Simulation summary

LaCoN3 (lanthanum cobalt nitride) (P-1) by hybrid DFT (HSE06) -> volume of the unit cell (10 atoms) 154.9 Å³, volume per atom 15.49 Å³
Sr2RuH6 (strontium ruthenium hydride) (Fm-3m) by SevenNet-0 (machine-learned potential) -> conventional cell volume 443.5 Å³, number of atoms in the cell 36
Zn4Cd8Mg3PbTe16 (I-4) by HSEsol -> cell volume V 2102 Å³, number of atoms in the cell 64
In2Al3N5 (I-4m2) by PET-OMAD-S (machine-learned potential) -> cell volume V 246.2 Å³, number of atoms in the cell 20
La2YNbO7 (lanthanum yttrium niobium oxide) (Ama2) by DFT-PBEsol -> volume of the conventional unit cell (44 atoms) 614.1 Å³
MnFePdNi intermetallic (P4mm) by SevenNet-0 (machine-learned potential) -> unit cell volume 52.16 Å³, number of atoms in the cell 4
W3Ta2RuAl2Mg2Ba10O30 (Immm) by r2SCAN+U -> conventional cell volume (100 atoms) 1307 Å³, volume per atom 13.07 Å³
Ba2ZnH6 (Fm-3m) by DFT (r2SCAN) -> unit cell volume 498.2 Å³, number of formula units Z 4
LuRh3B (lutetium rhodium boride) (Pm-3m) by DFT-PBE -> cell volume V (Z = 1) 72.60 Å³
MnSO4 (Pnma) by r2SCAN+U -> cell volume V (Z = 4) 304.3 Å³
TaMnPd6 intermetallic (P4/mmm) by rVV10 -> cell volume 125.2 Å³, number of atoms in the cell 8
CuCo7 intermetallic (P4/mmm) by DFT-PBE -> cell volume V 88.09 Å³, number of atoms in the cell 8, volume per atom 11.01 Å³
Li2ZnSnS4 (Pc) by DFT (r2SCAN) -> volume of the unit cell (16 atoms) 342.9 Å³
Mg4Pd5Bi intermetallic (P4/mmm) by DFT (r2SCAN) -> volume of the conventional unit cell 168.3 Å³, number of formula units Z 1
FeCoPtNi intermetallic (R3m) by EAM (force field) -> volume of the unit cell (hexagonal axes) 143.3 Å³, number of atoms in the cell 12
B2 IrAl (Pm-3m) by DFT-PBEsol -> unit cell volume (Z = 1) 26.72 Å³, volume per atom 13.36 Å³